Computed values

PBEsol predicts that LiAlC [P63/mmc] has an elastic constant C33 of 40.09 GPa, an elastic constant C44 of 49.35 GPa, a Poisson's ratio (Hill average) of 0.216, a longitudinal speed of sound in a polycrystal of 8.089 km/s, a transverse speed of sound in a polycrystal of 4.866 km/s and an elastic Debye temperature of 706.7 K.
r2SCAN predicts that forsterite (Mg2O4Si) has an elastic constant C33 of 334 GPa, an elastic constant C44 of 84.1 GPa and an elastic constant C66 of 69.7 GPa.